Computed values

When Cs2MnCr3F12 in R-3m, rhombohedral is calculated with HSE06 hybrid DFT, the largest sphere-integrated Mn moment magnitude is 4.27 μ_B and the largest sphere-integrated Cr moment magnitude is 2.69 μ_B.
When rock salt EuTe is calculated with r2SCAN+rVV10, the intraband plasma frequency is 0.94 eV, the root-mean-square Fermi velocity is 2.56 ×10⁵ m/s, the ρ0λ product is 164 ×10⁻¹⁶ Ω m² and the degree of spin polarization of the current is 100 %.